First-principles data

[HSE12] Ru4NiGe5 (C2/m): theoretical band gap = 0.00 eV
[HSE06] ordered Hg₀.₅Zn₀.₅Se (P6₃mc) (remark: doubtful: it includes the strain energy of another functional's geometry): formation energy = -0.56 eV per atom
[r2SCAN] ordered In₀.₇₅Al₀.₂₅P (P4̄3m): field gradient Vzz (In) = 3.46 ×10²¹ V/m², field gradient's asymmetry (In) = 0.00, quadrupole coupling size (In) = 64.6 MHz, highest NQR line (In) = 10.8 MHz, field gradient Vzz (Al) = 0.00 ×10²¹ V/m², field gradient Vzz (P) = -0.93 ×10²¹ V/m²
[HSEsol] Mg₃CdZn₃O₇ (Cm), neutral V_Zn defect (site 2 of 3), 28-atom supercell: theoretical widest gap near the Fermi level = 1.055 eV, theoretical gap between filled and empty levels = 0.427 eV, net spin moment of the cell = 2 μB, largest spin moment on one atom = 0.577 μB
[r2SCAN] Y₂RhGe (P2₁/m): bulk modulus = 89 GPa
[r2SCAN] Ni4GaGe3 (R3): density of states within about 0.2 eV of the Fermi level = 0.445 states/eV per atom
[r²SCAN+rVV10] a-Zr₂₁.₁Al₁₀Y₅.₉O₅₆.₇N₆.₃ (remark: a learned potential made the glass): electronic dielectric constant = 4.47, static dielectric constant = 21.5
[PBEsol+DMFT at 600 K with no U on the anions] Sr₁₀Fe₁₀O₂₉ (Pmmm): daylight transmittance of a metal's 10 nm film by DMFT = 56 %, weight of the conductivity under 0.5 eV by DMFT, as a share of the bands' = 21 %, solar absorptance of a metal's flat surface by DMFT = 69 %, absorption coefficient at 633 nm by DMFT = 21.9 per μm, reflectance at 633 nm by DMFT = 24 %, gap of the paramagnet in DMFT's optics = 0.0 eV
[r²SCAN with HSE06 band edges] ZnBe₂Se₃ (Cc), V_Zn defect: transition level above valence band (-1/-2) = 1.40 eV, transition level below conduction band (-1/-2) = 2.14 eV
[r2SCAN] Rh₅Al (Cmmm): colour CIELAB (L*) = 89, colour CIELAB (a*) = -1, colour CIELAB (b*) = 3, colour CIELAB (C*) = 3
[HSE06] h-tungstia (P6/mmm), (112̄0) plane strained biaxially by +2% (remark: doubtful): hole mass (harmonic mean over directions) = 1.834 m_e
[PBEsol+DMFT] L12 TiCo₃, uniaxially strained by +1.5% along [111], zero transverse strain: largest lasting moment of a d shell in the paramagnet = 0.339 μB, largest instantaneous moment of a d shell = 1.615 μB, mass enhancement of the quasiparticles = 1.642
[r2SCAN] Al₇P₃Bi₂Sb₂ (R3m): density = 4.292 g/cm³, mean distance to the nearest neighbour = 2.504 Å, lattice constant a = 4.185 Å, lattice constant c = 72.19 Å, mean distance from the Al site to its 4 nearest neighbours = 2.572 Å
[r²SCAN+rVV10] C9H6CoN8O2 (C2): elastic constant (C44) = 19.2 GPa, elastic constant (C55) = 11.8 GPa, elastic constant (C66) = 8.0 GPa, elastic constant (C15) = -2.6 GPa, elastic constant (C25) = -4.7 GPa, elastic constant (C35) = -20.6 GPa
[r2SCAN] EuPdPb2 (Cmcm): shear modulus = 19.8 GPa, Young's modulus = 53.2 GPa, Poisson ratio = 0.34, density = 10.8 g/cm³, hydrostatic bulk modulus = 56.4 GPa, universal anisotropy index = 1.4
[r²SCAN+rVV10] Na₂TlCu₂Cl₆ (P1̄): site moments (Cu) = 0.34 μB